Simulation summary

[DFT-r2SCAN] CoRhPt (I4mm): unscreened Drude plasma energy = 6.86 eV, lowest bare plasma energy over all polarisations = 5.74 eV, LSPR quality factor −ε′/ε″ (λ = 633 nm) = 0.86, fraction of incident sunlight absorbed by an opaque specimen = 25 %, luminous transmittance T_lum for a 10 nm thin film = 16 %, hyperbolic bandwidth = 0.00 eV
[DFT-r2SCAN] Ca2MgCu (Cmcm, #63): unscreened Drude plasma energy = 4.24 eV, lowest bare plasma energy over all polarisations = 4.11 eV, position of the lowest plasmon resonance = 9.76 eV, LSPR quality factor −ε′/ε″ (λ = 633 nm) = 0.93, fraction of incident sunlight absorbed by an opaque specimen = 29 %, luminous transmittance T_lum for a 10 nm thin film = 43 %